V0.25Al0.75B2 in P6/mmm, hexagonal, random solid solution
functional: r²SCAN
mixing energy: 17.9 meV/atom
interaction parameter: 0.287 eV per shared site
density: 3.68 g/cm³
volume above Vegard's law: -0.7 %

Lu0.5Sc0.5VO4 in I4_1/amd, tetragonal, random solid solution
functional: r²SCAN
mixing energy: 4.6 meV/atom
interaction parameter: 0.111 eV per shared site
density: 5.09 g/cm³
volume above Vegard's law: 0.1 %

Fe0.75Al0.25Pt3 in Pm-3m, random alloy
functional: r²SCAN
mixing energy: 1.0 meV/atom
interaction parameter: 0.022 eV per shared site
density: 17.94 g/cm³
volume above Vegard's law: 0.0 %

Ti0.5V1.5AlC in P6_3/mmc, hexagonal, random solid solution
functional: r²SCAN
mixing energy: 1.6 meV/atom
interaction parameter: 0.017 eV per shared site
density: 4.72 g/cm³
volume above Vegard's law: -0.5 %

ScCo0.75Pt0.25Si in Pnma, orthorhombic, random solid solution
functional: r²SCAN
mixing energy: 7.8 meV/atom
interaction parameter: 0.125 eV per shared site
net spin moment: 0.00 μB/atom
density: 6.10 g/cm³
volume above Vegard's law: 0.4 %

CaCo0.75Mg0.25Si2O6 in C2/c, monoclinic, random solid solution
functional: r2SCAN+U
mixing energy: -0.1 meV/atom
interaction parameter: -0.004 eV per shared site
density: 3.63 g/cm³
volume above Vegard's law: 0.0 %

Ga0.65Sc0.35TaO4 in P2/c, random alloy
functional: r²SCAN
mixing energy: 8.3 meV/atom
interaction parameter: 0.219 eV per shared site
density: 7.72 g/cm³
volume above Vegard's law: 0.0 %

Ge0.381Ti0.619O2 in P4_2/mnm, tetragonal, random solid solution
functional: r²SCAN
mixing energy: 20.8 meV/atom
interaction parameter: 0.265 eV per shared site
density: 4.94 g/cm³
volume above Vegard's law: 0.3 %

Gd0.75La1.25CuO4 in I4/mmm, tetragonal, random solid solution
functional: r²SCAN
mixing energy: 7.3 meV/atom
interaction parameter: 0.109 eV per shared site
density: 7.22 g/cm³
volume above Vegard's law: 0.2 %

RhAl0.733Zn0.267 in Pm-3m, random alloy
functional: r²SCAN
mixing energy: -53.7 meV/atom
interaction parameter: -0.549 eV per shared site
density: 8.82 g/cm³
volume above Vegard's law: -0.3 %

BP0.492As0.508 in F-43m, random alloy
functional: r²SCAN
mixing energy: 11.5 meV/atom
interaction parameter: 0.092 eV per shared site
density: 4.21 g/cm³
volume above Vegard's law: -0.1 %

La0.25Gd1.75O3 in Ia-3, cubic, random solid solution
functional: r²SCAN
mixing energy: 5.5 meV/atom
interaction parameter: 0.126 eV per shared site
net spin moment: 0.00 μB/atom
density: 7.40 g/cm³
volume above Vegard's law: -0.1 %

MgTa1.286Bi0.714O6 in P42/mnm, random alloy
functional: r²SCAN
mixing energy: 14.6 meV/atom
interaction parameter: 0.285 eV per shared site
density: 7.81 g/cm³
volume above Vegard's law: 0.1 %

Ti2GaC0.75N0.25 in P6_3/mmc, hexagonal, random solid solution
functional: r²SCAN
mixing energy: -12.0 meV/atom
interaction parameter: -0.257 eV per shared site
density: 5.50 g/cm³
volume above Vegard's law: 0.0 %